Calculated properties

Calculations on a neutral F vacancy (next to 1 Ni) in a sheet of NiBi2F8 (33-atom cell) with r2SCAN meta-GGA (remark: doubtful) yield an electron affinity (EA) of 4.84 eV.

With HSE03, we obtain for a (110) film of RaTe (t ≈ 13 Å, outermost Ra atoms replaced with Sr) an electron affinity (EA) of 2.73 eV.

With PBEsol+U+D3(BJ), we obtain for α-Na2UO4(100) (film thickness 14.2 Å) a surface electron affinity (EA) of 3.40 eV.

With HSE06 hybrid DFT, we obtain for SrGa2S4(010) in Cccm (terminated by half a layer of Sr over S, from the bulk band edges) a surface electron affinity (EA) of 1.13 eV.

With r2SCAN meta-GGA, we obtain for LaSi2P6(110) in Cmc21 (terminated by P over 2 P, from the bulk band edges) a surface electron affinity (EA) of 4.06 eV.

Calculations on the (10-11) surface of TlSbTe2 in R-3m (ending in half a plane of Sb over Te, from the bulk band edges) with r2SCAN+rVV10 yield a surface electron affinity (EA) of 4.10 eV.

Calculations on La4O4Se3(010) in Amm2 (terminated by Se (out of La4O4Se3) over La4O4Se (out of La4O4Se3) and La4O4Se3, from the bulk band edges) with HSE06 hybrid DFT yield a surface electron affinity (EA) of 3.01 eV.

Calculations on a sheet of CaOBr with r2SCAN+rVV10 yield an electron affinity (EA) of 4.41 eV.

Calculations on the (010) surface of HgZnS2 in Pmc21 (ending in HgS over Zn, from the bulk band edges) with HSE06 hybrid DFT yield a surface electron affinity (EA) of 4.71 eV.

With rSCAN, we obtain for a sheet of Hf2SnS5Se an electron affinity (EA) of 5.53 eV.

With r2SCAN meta-GGA, we obtain for Zr2Ru3Sb2(01-12) in R3m (terminated by half a layer of Ru over 2 Zr, from the bulk band edges) a surface electron affinity (EA) of 2.61 eV.

With PBEsol+D3(BJ), we obtain for the (11-20) surface of Na3LaCl6 in R-3 (14.0 Å film) a surface electron affinity (EA) of 2.88 eV.